Calculated properties

According to r²SCAN, Ag5(PO4)Te in #129 has a static dielectric constant of 13.

According to r²SCAN, AuGaSeS in C2 has a static dielectric constant of 9.

According to r²SCAN, hexagonal Li3Sb has a static dielectric constant of 12.

At the r²SCAN level, Sc2ZnSiO6 in #146 shows a static dielectric constant of 18.

At the r²SCAN level, Ba2MgH6 in Fm-3m shows a static dielectric constant of 15.

At the r²SCAN and r²SCAN+rVV10 level, NiGeSe3 in #12 shows a static dielectric constant of 11.

At the GGA-PBEsol level, pyrite-type ZnO2 (-3% biaxial strain in the (001) plane) shows a static dielectric constant of 11.

At the r²SCAN level, Ca3BBiO3 in P63/mmc (on the lattice of Ca3BSbO3) shows a static dielectric constant of 12.

According to r²SCAN, LaAgP4O12 in #14 has a static dielectric constant of 7.

At the GGA-PBEsol level, RbNaMg2P2 in P4mm (remark: doubtful) shows a static dielectric constant of 14.

According to r²SCAN, La6N2O2SeS3 in Cm has a static dielectric constant of 18.

At the r²SCAN level, LiSi2N3 in #36 shows a static dielectric constant of 8.

At the GGA-PBEsol level, NaAlSe2 in #160 shows a static dielectric constant of 14.

According to r²SCAN+U and HSE06, 2H-CuFeO2 in P63/mmc has a static dielectric constant of 14.

At the r²SCAN+D4 level, GeSiSe3 in #14 shows a static dielectric constant of 16.

At the r²SCAN level, ScRhTe in #216 shows a static dielectric constant of 20.